[r²SCAN+SOC] Cu2InGaSe4 (No. 121), holes (remark: The undoped crystal's own electrons and holes change the coefficient by 10 μV/K or more up to 10¹⁹ per cm³ at 300 K, up to 10¹⁹ at 600 K and up to 10²⁰ at 900 K, and the second set's often at heavier doping and lower temperature too. Those values, of which some even have their sign reversed, hang on the gap, and on giving electrons and holes the same relaxation time. r2SCAN usually makes a gap too narrow. HSE06 gives these bands a gap of 0.78 eV): (PF/τ)_max (300 K, abs(S) ≥ 100 μV/K) = 12 ×10¹⁰ W/(m K² s)
[r²SCAN+rVV10] KHf2Te4 (C2/m): ε_2^inter(0.5 eV) = 0.56, ε_2^inter(0.75 eV) = 0.18, ε_2^inter(1 eV) = 1.0, ε_2^inter(1.25 eV) = 5.6, ε_2^inter(1.5 eV) = 7.6, ε_2^inter(2 eV) = 4.4
[DSH] SrPbTi2O6 (No. 2), neutral Li in an interstitial position, simulation box of 40 atoms (remark: doubtful): total spin moment per cell = 0.000 μB, largest local magnetic moment (spin contribution) = 0.079 μB
[r2SCAN] Au5Zn2Al2 (No. 12): closest Au–Zn contact distance = 2.65 Å, closest Au–Al contact distance = 2.66 Å
[r2SCAN] LaPtTaO6 (P312), temperature: 300: κ_L along c at 300 K (r2SCAN-BTE) = 3.33 W/(m·K)
[r2SCAN] Cu3AsS4 (No. 215): unit-cell edge length a = 5.259 Å
[r2SCAN] amorphous silicon-oxygen (33.3 at.% Si and 66.7 at.% O), C substitutional on Si, mean across sites (remark: the same calculation in HSE06 failed its lab check; a learned potential made the glass): ε(1+/0) − E_v = 0.07 eV, ε(0/1−) − E_v = 6.17 eV, ε(1−/2−) − E_v = 5.51 eV, ε(0/2−) − E_v = 5.84 eV
[PBEsol] LiAg2Cl3 (No. 65) (remark: doubtful: it relaxed to a cell whose proportions differ from the given one's by over 8%): volume = 19.4 Å3/atom